Simulation summary

* ZrPdAuTl [F-43m]: PBEsol density of electronic states g(E) within roughly 0.2 eV on either side of the Fermi level 0.416 states/eV per atom, Fermi velocity averaged over the Fermi surface 6.106 10⁵ m/s, Hill-averaged shear modulus GH 19.16 GPa, polycrystalline Young's modulus (Hill) 55.06 GPa, C11 146.5 GPa, C12 145.2 GPa